With r²SCAN, we obtain for AgGa2Nb (#123) a small-sphere absorption in water over the 400–700 nm range of 12 μm²/μm³ and a small-sphere absorption in water over the 700–1350 nm range of 7.2 μm²/μm³. Calculations on Sc2MgGa (P4/mmm) with r²SCAN yield a G-modulus of 38.6 GPa, an elastic modulus of 96.8 GPa, a Poisson's ratio (μ) of 0.25, a theoretical density of 3.69 g/cm^3, a bulk modulus (K) of 65.0 GPa and an AU of 2.9. Calculations on Co2FeMn2 (#139) with r²SCAN yield an E_form of -0.21 eV per atom. With r²SCAN, we obtain for beryllium selenide (BeSe) (#136) a ν of the strongest IR band of 448 1/cm, an absolute infrared intensity of the most intense band of 568 km/mol, an infrared intensity sum of 978 km/mol and a frequency of the highest polar LO mode of 610 1/cm. With r²SCAN, we obtain for Au2HgSiS3Te (Cm) (+2.25% biaxial strain in the (001) plane) a first-shell Te bond distance (max.) of 3.016 angstrom and a strain component in the direction normal to (001) of -2.908 %. Calculations on Ru3Ti (#44) with PET-OMat-S (machine-learned potential) yield a wavenumber of the lowest-lying optical phonon at the Brillouin zone centre (negative if imaginary) of 90.65 1/cm. Calculations on BrI3In2KNa (#6) with PBEsol yield an average electronic part of the relative permittivity of 4.540 and an isotropically averaged refractive index n(λ → ∞) of 2.131. Calculations on electrons in Ca3ZnON2 (P4/mmm) with HSE06 + spin-orbit coupling yield a maximum S²σ/τ at 300 K of 12 ×10¹⁰ W/(m K² s), a maximum S²σ/τ at 600 K of 28 ×10¹⁰ W/(m K² s) and a maximum S²σ/τ at 900 K of 42 ×10¹⁰ W/(m K² s). Calculations on RaSe2 (C2/c) with r²SCAN+rVV10 yield an average Bader volume per Ra atom of 32.3 Å3 and an average Bader volume per Se atom of 37.1 Å3. Calculations on Fe2Ir3Rh4 (#12) with r²SCAN yield a maximum local spin magnetic moment μ_spin within a sphere of 3.26 μ_B. With r²SCAN, we obtain for Ba2Ge2OS6Zn (#113) (T = 600 K) a cubic anharmonic force as a percentage of the harmonic force at classical thermal displacements of 26, a percentage contribution of four-phonon processes to the scattering of heat-carrying phonons of 16 and a percentage of κ_lat carried by phonon coherences of 18. With r²SCAN, we obtain for Bi6NpO12 (#148) a Np magnetic moment of 1.03 μ_B. With r²SCAN, we obtain for AuCa4Pt3 (#25) an interband contribution to ε2 at 3 eV of 11 and an interband contribution to ε2 at 5 eV of 5.3. With r²SCAN, we obtain for Sc8As3SeS4 (R-3m) a G-modulus of 62.5 GPa, an elastic modulus of 154 GPa, a Poisson's ratio (μ) of 0.23, a theoretical density of 4.31 g/cm^3, a bulk modulus (K) of 95.7 GPa and an AU of 0.58. Calculations on BEuNaO3 (#12) with r²SCAN yield an average Bader charge of Na of 0.87 e, an average Bader charge of Eu of 1.59 e, an average Bader charge of B of 2.37 e and an average Bader charge of O of -1.61 e. Calculations on CaGe2MnO6 (#15) (T = 300 K) with r²SCAN+U yield a lattice thermal conductivity along the a axis within a single 100 nm grain of 3.2 W/(m·K), a single-grain lattice thermal conductivity κl (b axis, 100 nm grain) of 2.6 W/(m·K) and a κL ∥ c (within one 100 nm grain) of 4.8 W/(m·K). With r²SCAN, we obtain for Li5GaGe2O8 (P21) a G-modulus of 43 GPa and an elastic modulus of 109 GPa. With r²SCAN + spin-orbit coupling, we obtain for holes in Ir2P2Sr (#154) (remark: The undoped crystal's own electrons and holes change the coefficient by 10 μV/K or more up to 10¹⁸ per cm³ at 300 K, up to 10²⁰ at 600 K and up to 10²⁰ at 900 K, and the second set's often at heavier doping and lower temperature too. Those values, of which some even have their sign reversed, hang on the gap, and on giving electrons and holes the same relaxation time. r2SCAN usually makes a gap too narrow. HSE06 gives these bands a gap of 0.51 eV) a thermopower at 600 K for a doping level of 1e+18 cm⁻³ of -45 uV/K, a thermopower at 600 K for a doping level of 1e+19 cm⁻³ of 35 uV/K, a thermopower at 600 K for a doping level of 1e+20 cm⁻³ of 257 uV/K and a thermopower at 600 K for a doping level of 1e+21 cm⁻³ of 118 uV/K. Calculations on C10H24N2O4 (#12) with r²SCAN+rVV10 yield an electric field gradient (EFG) Vzz at oxygen nuclei of -12.9 ×10²¹ V/m², a quadrupole asymmetry parameter for oxygen of 0.42, an O quadrupolar coupling constant CQ (absolute value) of 7.98 MHz, an O NQR frequency ν_NQR (highest line) of 2.32 MHz, an electric field gradient (EFG) Vzz at nitrogen nuclei of 2.42 ×10²¹ V/m² and a quadrupole asymmetry parameter for nitrogen of 0.05. With r²SCAN, we obtain for BiPd5Si (#123) a 11 component of the elastic stiffness tensor in Voigt notation of 206 GPa, a 12 component of the elastic stiffness tensor in Voigt notation of 158 GPa, a 13 component of the elastic stiffness tensor in Voigt notation of 110 GPa, a 33 component of the elastic stiffness tensor in Voigt notation of 208 GPa, a 44 component of the elastic stiffness tensor in Voigt notation of 34.3 GPa and a 66 component of the elastic stiffness tensor in Voigt notation of 81.4 GPa. With r²SCAN and r²SCAN+rVV10, we obtain for Ag2CaSe4Si (#23) (remark: signs depend on the cell's orientation) a linear electro-optic coefficient r63 of 2.09 pm/V, a linear electro-optic coefficient r41 of 2.02 pm/V and a linear electro-optic coefficient r52 of 1.18 pm/V. Calculations on Si9Sn7 (#160) with PBEsol yield a wavenumber of the lowest-lying optical phonon at the Brillouin zone centre (negative if imaginary) of 23.17 1/cm. With r²SCAN, we obtain for Cu3Zn13 (Amm2) a DOS(EF) of 0.19 per eV per atom. With r²SCAN+rVV10, we obtain for CsHRb2Te (#123) a Rb quadrupolar coupling constant CQ (absolute value) of 11.2 MHz, a Rb NQR frequency ν_NQR (highest line) of 5.60 MHz, an electric field gradient (EFG) Vzz at hydrogen nuclei of 0.006 ×10²¹ V/m², a quadrupole asymmetry parameter for hydrogen of 0.00, a H quadrupolar coupling constant CQ (absolute value) of 0.0004 MHz and a H NQR frequency ν_NQR (highest line) of 0.0003 MHz.